- ottemannite Sn2S3 [Pnma]: HSE06 + SOC thermoelectric power of the undoped crystal at 600 K -233 uV/K, thermoelectric power of the undoped crystal at 900 K -166 uV/K
- Nd2MgPtO6 [P21/c]: r2SCAN mean Nd Bader volume 15.8 Å3, mean Mg Bader volume 4.4 Å3, mean Pt Bader volume 12.0 Å3, mean O Bader volume 12.3 Å3